[PET-OMat-S (machine-learned potential)] Nb3Au2 in I4/mmm: unit-cell volume (Z = 2) = 180.3 Å³
[PBEsol] tetragonal Co2 Fe1 Ni1 in P4/mmm, #123: volume of the conventional unit cell = 42.34 Å³, number of atoms in the cell = 4
[vdW-DF3-opt2] monoclinic ordered Sn0.5Ge0.5S in P21/m, #11: unit-cell volume (8 atoms) = 181.3 Å³, volume per atom = 22.66 Å³
[r2SCAN] tetragonal Ca2 Ge3 Mg1 Pt4 in P-4m2, #115: unit cell volume = 188.7 Å³, number of atoms in the cell = 10
[PBEsol] orthorhombic Pb1 V5 in Cmmm, #65: conventional cell volume (12 atoms) = 174.3 Å³, volume per atom = 14.52 Å³
[r2SCAN+U] CsNpVBr6 in P312: cell volume V = 367.8 Å³, number of formula units Z = 1
[r2SCAN] rock-salt VH in Fm-3m: conventional cell volume (Z = 4) = 60.64 Å³
[SevenNet-l3i5 (machine-learned potential)] hcp metallic silver: unit-cell volume (2 atoms) = 36.11 Å³, volume per atom = 18.06 Å³
[r2SCAN] orthorhombic As3 Sc4 Te1 in Cmmm, #65: volume of the unit cell = 346.7 Å³, number of atoms in the cell = 16, volume per atom = 21.67 Å³
[r2SCAN] orthorhombic Au2 Mn1 in Pnma, #62: cell volume V (Z = 4) = 201.8 Å³
[PET-OMat-S (machine-learned potential)] Mg3NiO4 in Cmmm: conventional cell volume = 152.9 Å³, number of formula units Z = 2
[PBEsol] cubic In1 Zr3 in Pm-3n, #223: unit cell volume (Z = 2) = 172.9 Å³
[PET-OMat-S (machine-learned potential)] rhombohedral Cl6 In2 Na1 Y1 in R3, #146: conventional cell volume (hexagonal axes, 30 atoms) = 931.4 Å³
[PBE+D3(BJ)] BiSbS3 in P21/m: cell volume V (10 atoms) = 247.8 Å³
[r2SCAN] rhombohedral Mn1 Ni8 Y3 in R3m, #160: unit cell volume (hexagonal axes) = 516.6 Å³, number of atoms in the cell = 36
[r2SCAN] monoclinic strontium monoaluminate in P21/c, #14: cell volume V = 758.8 Å³, number of atoms in the cell = 56